DFT results

triclinic ZnAl2Se3S (space group P1, no. 1), temp. 300 K by r²SCAN => frequency below which heat is carried in 100 nm grains (50%) 56 cm-1, frequency below which heat is carried in 100 nm grains (90%) 111 cm-1
orthorhombic calcium gallium sulfide (space group Cccm, no. 66), temp. 600 K by r²SCAN => frequency below which heat is carried in 100 nm grains (50%) 68 cm-1, frequency below which heat is carried in 100 nm grains (90%) 178 cm-1
AgO (space group P21/c), at 600 K by r²SCAN => frequency below which heat is carried in 100 nm grains (50%) 90 cm-1, frequency below which heat is carried in 100 nm grains (90%) 280 cm-1
orthorhombic Y3O4Br (space group Cmcm, no. 63), temp. 600 K by r²SCAN => frequency below which heat is carried in 100 nm grains (50%) 115 cm-1, frequency below which heat is carried in 100 nm grains (90%) 360 cm-1
tetragonal SrTiN2 (space group P4/nmm, no. 129), temp. 300 K by r²SCAN => frequency below which heat is carried in 100 nm grains (50%) 112 cm-1, frequency below which heat is carried in 100 nm grains (90%) 479 cm-1
melilite-type Sr2MnSi2O7, temp. 300 K by r2SCAN+U => frequency below which heat is carried in 100 nm grains (50%) 56 cm-1, frequency below which heat is carried in 100 nm grains (90%) 242 cm-1
orthorhombic Ta2Sb2S7 (space group Imm2, no. 44), temp. 600 K by r2SCAN+rVV10 => frequency below which heat is carried in 100 nm grains (50%) 44 cm-1, frequency below which heat is carried in 100 nm grains (90%) 113 cm-1
orthorhombic gallium orthotantalate (space group Pna21, no. 33), temp. 300 K by r²SCAN => frequency below which heat is carried in 100 nm grains (50%) 77 cm-1, frequency below which heat is carried in 100 nm grains (90%) 312 cm-1
tetragonal ZnMnGa4S8 (space group P-4, no. 81), temp. 300 K by r²SCAN => frequency below which heat is carried in 100 nm grains (50%) 60 cm-1, frequency below which heat is carried in 100 nm grains (90%) 98 cm-1
K3Ho(PO4)2 (space group P21/m), at 600 K by r²SCAN => frequency below which heat is carried in 100 nm grains (50%) 55 cm-1
monoclinic Cu2AlSe2S (space group Cc, no. 9), temp. 300 K by r²SCAN => frequency below which heat is carried in 100 nm grains (50%) 47 cm-1, frequency below which heat is carried in 100 nm grains (90%) 90 cm-1
hexagonal Na3Sr3GaP4 (space group P63mc, no. 186), temp. 600 K by r2SCAN+rVV10 => frequency below which heat is carried in 100 nm grains (50%) 42 cm-1, frequency below which heat is carried in 100 nm grains (90%) 135 cm-1
Er2Sn2O7 (space group Fd-3m), at 300 K by r²SCAN => frequency below which heat is carried in 100 nm grains (50%) 67 cm-1, frequency below which heat is carried in 100 nm grains (90%) 309 cm-1
pyrochlore Sm2Tc2O7, temp. 600 K by r²SCAN => frequency below which heat is carried in 100 nm grains (50%) 62 cm-1, frequency below which heat is carried in 100 nm grains (90%) 262 cm-1
orthorhombic In2SnSiP4 (space group Fmm2, no. 42), temp. 600 K by r²SCAN => frequency below which heat is carried in 100 nm grains (50%) 48 cm-1, frequency below which heat is carried in 100 nm grains (90%) 96 cm-1
monoclinic Sr2Pd3O8 (space group C2/m, no. 12), temp. 600 K by r²SCAN => frequency below which heat is carried in 100 nm grains (50%) 79 cm-1, frequency below which heat is carried in 100 nm grains (90%) 233 cm-1
BaVO3Cl (space group Pnma), at 300 K by r²SCAN => frequency below which heat is carried in 100 nm grains (50%) 144 cm-1, frequency below which heat is carried in 100 nm grains (90%) 479 cm-1
RbDy2Cl7 (space group Pnma), at 300 K by r2SCAN+rVV10 => frequency below which heat is carried in 100 nm grains (50%) 33 cm-1, frequency below which heat is carried in 100 nm grains (90%) 160 cm-1
double perovskite tricalcium tellurate, temp. 600 K by r²SCAN => frequency below which heat is carried in 100 nm grains (50%) 73 cm-1, frequency below which heat is carried in 100 nm grains (90%) 290 cm-1
BaDy2MnO5 (space group Pnma), at 300 K by r2SCAN+U => frequency below which heat is carried in 100 nm grains (50%) 57 cm-1, frequency below which heat is carried in 100 nm grains (90%) 241 cm-1
orthorhombic barium hafnium sulfide (space group Pnma, no. 62), temp. 300 K by r²SCAN => frequency below which heat is carried in 100 nm grains (50%) 76 cm-1, frequency below which heat is carried in 100 nm grains (90%) 143 cm-1
Na4CoTeO6 (space group P2/c), at 600 K by r2SCAN+U => frequency below which heat is carried in 100 nm grains (50%) 69 cm-1, frequency below which heat is carried in 100 nm grains (90%) 250 cm-1
lambda-manganese(IV) oxide, temp. 300 K by r2SCAN+U => frequency below which heat is carried in 100 nm grains (50%) 136 cm-1, frequency below which heat is carried in 100 nm grains (90%) 328 cm-1
orthorhombic Nd2TiO5 (space group Pnma, no. 62), temp. 600 K by r²SCAN => frequency below which heat is carried in 100 nm grains (50%) 65 cm-1, frequency below which heat is carried in 100 nm grains (90%) 314 cm-1